YbHf2H7 (I4mm) / r2SCAN meta-GGA / formation energy relative to the convex hull 0.0 meV/atom / cohesive energy of the solid 3.70 eV per atom / total density of states (TDOS) at E_F 0.07 per eV per atom / unrenormalized Sommerfeld coefficient γ_0 1.6 mJ/(mol K²) / crystallographic density D_x 10.44 g cm⁻³ / formation energy E_f calculated with spin–orbit coupling (SOC) -0.589 eV per atom
tetragonal La4FeRu3As4O4 (P-4m2, tetragonal) / r2SCAN meta-GGA / formation energy relative to the convex hull 20 meV/atom / cohesive energy of the solid 5.94 eV per atom / total density of states (TDOS) at E_F 0.15 per eV per atom / unrenormalized Sommerfeld coefficient γ_0 5.6 mJ/(mol K²) / crystallographic density D_x 7.29 g cm⁻³
CaTeO3 (P21) / r2SCAN meta-GGA / S_vib at 50 K 13.0 J/(mol K) / S_vib at 100 K 39.0 J/(mol K) / S_vib at 200 K 86.0 J/(mol K) / S_vib at 298 K 122.5 J/(mol K) / S_vib at 600 K 198.5 J/(mol K) / S_vib at 1000 K 259.5 J/(mol K)
LaZn2Ga5 (Immm) / r2SCAN meta-GGA / formation energy relative to the convex hull 115 meV/atom / cohesive energy of the solid 2.90 eV per atom / total density of states (TDOS) at E_F 0.30 per eV per atom / unrenormalized Sommerfeld coefficient γ_0 5.60 mJ/(mol K²) / crystallographic density D_x 6.74 g cm⁻³
orthorhombic IrRh2Co2Ni3 (Fmmm, orthorhombic) / PBEsol+DMFT / electronic specific-heat coefficient γ 85.76 mJ/(mol K²)
V3MoRh4 (Pmma) / r2SCAN meta-GGA / formation energy relative to the convex hull 51 meV/atom / cohesive energy of the solid 5.51 eV per atom / total density of states (TDOS) at E_F 0.91 per eV per atom / unrenormalized Sommerfeld coefficient γ_0 17.12 mJ/(mol K²) / crystallographic density D_x 9.95 g cm⁻³
orthorhombic Zr3NbTi2Ge4 (Amm2, orthorhombic), +1.6% (100) biaxial strain / PBEsol+DMFT / electronic specific-heat coefficient γ 22.25 mJ/(mol K²)
rhombohedral BaSr2Au (R3m, rhombohedral) / r2SCAN meta-GGA / formation energy relative to the convex hull 23 meV/atom / cohesive energy of the solid 2.69 eV per atom / total density of states (TDOS) at E_F 0.12 per eV per atom / unrenormalized Sommerfeld coefficient γ_0 1.12 mJ/(mol K²) / crystallographic density D_x 4.36 g cm⁻³
CrIr5 (Cmmm) / PBEsol+DMFT / electronic specific-heat coefficient γ 20.352 mJ/(mol K²)
Mg3PtAg2 (P4/mmm) / r2SCAN meta-GGA / formation energy relative to the convex hull 18 meV/atom / cohesive energy of the solid 3.20 eV per atom / total density of states (TDOS) at E_F 0.30 per eV per atom / unrenormalized Sommerfeld coefficient γ_0 4.26 mJ/(mol K²) / crystallographic density D_x 7.80 g cm⁻³ / formation energy E_f calculated with spin–orbit coupling (SOC) -0.427 eV per atom
Cs2Ni3Se4 (Fmmm) / r2SCAN+rVV10 / C_v(50 K) 86.4 J/(mol K) / C_v(100 K) 153.0 J/(mol K) / C_v(200 K) 199.8 J/(mol K) / C_v(298 K) 212.4 J/(mol K) / C_v(600 K) 221.4 J/(mol K) / C_v(1000 K) 223.2 J/(mol K)
orthorhombic BaBiO2I (Cmcm, orthorhombic) / r2SCAN meta-GGA / C_v(50 K) 48.0 J/(mol K) / C_v(100 K) 74.5 J/(mol K) / C_v(200 K) 101.0 J/(mol K) / C_v(298 K) 112.0 J/(mol K) / C_v(600 K) 121.0 J/(mol K) / C_v(1000 K) 123.5 J/(mol K)
tetragonal Sc2TaRu5Si2 (P4/mbm, tetragonal) / r2SCAN meta-GGA / formation energy relative to the convex hull 0.0 meV/atom / cohesive energy of the solid 6.45 eV per atom / total density of states (TDOS) at E_F 0.42 per eV per atom / unrenormalized Sommerfeld coefficient γ_0 9.8 mJ/(mol K²) / crystallographic density D_x 9.06 g cm⁻³ / formation energy E_f calculated with spin–orbit coupling (SOC) -0.764 eV per atom
tetragonal AgCoI4 (I-4, tetragonal) / r2SCAN+U+rVV10 / formation energy relative to the convex hull 80 meV/atom / total density of states (TDOS) at E_F 0.79 per eV per atom / unrenormalized Sommerfeld coefficient γ_0 11.22 mJ/(mol K²) / crystallographic density D_x 5.30 g cm⁻³ / formation energy E_f calculated with spin–orbit coupling (SOC) -0.151 eV per atom
Hf3Pd4Al (P4/mmm) / r2SCAN meta-GGA / formation energy relative to the convex hull 86 meV/atom / cohesive energy of the solid 5.57 eV per atom / total density of states (TDOS) at E_F 0.63 per eV per atom / unrenormalized Sommerfeld coefficient γ_0 11.84 mJ/(mol K²) / crystallographic density D_x 12 g cm⁻³ / formation energy E_f calculated with spin–orbit coupling (SOC) -0.687 eV per atom
tetragonal Sr8PdBi5 (I-4, tetragonal) / r2SCAN+rVV10 / formation energy relative to the convex hull 72 meV/atom / cohesive energy of the solid 3.33 eV per atom / total density of states (TDOS) at E_F 0.63 per eV per atom / unrenormalized Sommerfeld coefficient γ_0 20.9 mJ/(mol K²) / crystallographic density D_x 6.14 g cm⁻³ / formation energy E_f calculated with spin–orbit coupling (SOC) -0.998 eV per atom